DFT (r2SCAN) predicts that triclinic MnPd3As2 (space group P-1) has a ΔE_f of -0.34 eV/atom.
DFT (r2SCAN) predicts that tetragonal SrRuAgP (space group P4/nmm) has a ΔE_f of -0.71 eV/atom.
DFT-PBE predicts that monoclinic CsBiGeS4 (space group P21/c) has a ΔE_f of -0.67 eV/atom.
DFT (r2SCAN) predicts that tetragonal CeOsSi (space group P4/nmm) has a ΔE_f of -0.70 eV/atom.
BEEF-vdW gives hexagonal MoCu2 (space group P6/mmm) a ΔE_f of 0.28 eV/atom.
r²SCAN+rVV10 gives monoclinic ZnSnAsP (space group Cc) a ΔE_f of -0.26 eV/atom.
DFT (r2SCAN) predicts that tetragonal La2PdZn3Ge4 (space group P-4m2) has a ΔE_f of -0.62 eV/atom.
DFT (r2SCAN) gives orthorhombic BaMoON2 (space group C2221) a ΔE_f of -1.47 eV/atom.
DFT (r2SCAN) gives ZnGa7Al4 (space group P-1) a ΔE_f of 0.11 eV/atom.
r²SCAN+rVV10 predicts that monoclinic LaY3Se6 (space group P21/m) has a ΔE_f of -2.25 eV/atom.
vdW-DF3-opt1 predicts that monoclinic LiMgLa2Au4Zn4 (space group C2/m) has a ΔE_f of -0.57 eV/atom.
DFT (r2SCAN) predicts that trigonal MgTaO (space group P-3m1) has a ΔE_f of -1.42 eV/atom.
r²SCAN+rVV10 gives orthorhombic TaCoTe5 (space group Cmcm) a ΔE_f of -0.25 eV/atom.
DFT (r2SCAN) gives trigonal ordered K1.5Li0.5BeF4 (space group P-3m1) a ΔE_f of -3.33 eV/atom.
DFT (r2SCAN) gives tetragonal Ti8FeCoRh2 (space group I4/mmm) a ΔE_f of -0.41 eV/atom.
DFT (r2SCAN) gives tetragonal Pd2AgAl (space group P4/mmm) a ΔE_f of -0.62 eV/atom.
DFT (r2SCAN) predicts that Mg3Zn4Ga2 (space group C2/m) has a ΔE_f of -0.11 eV/atom.
DFT (r2SCAN) predicts that Ca2O2BrCl2 (space group C2/m) has a ΔE_f of -2.05 eV/atom.
r²SCAN-L gives Mo2CoAg (space group Pmm2) (remark: doubtful: it includes the strain energy of another functional's geometry) a ΔE_f of 0.46 eV/atom.
r²SCAN+rVV10 gives orthorhombic Ga4SnSe7 (space group Pmn21) a ΔE_f of -0.65 eV/atom.
DFT (r2SCAN) predicts that tetragonal MgRh2In2 (space group P4/mbm) has a ΔE_f of -0.47 eV/atom.
DFT (r2SCAN) predicts that TbMnSi (space group Pnma) has a ΔE_f of -0.66 eV/atom.
hybrid DFT (HSE06) predicts that GaAlTeO6 (space group P42nm) has a ΔE_f of -1.87 eV/atom.
DFT (r2SCAN) gives triclinic Bi2O2(SO3) (space group P1) a ΔE_f of -1.31 eV/atom.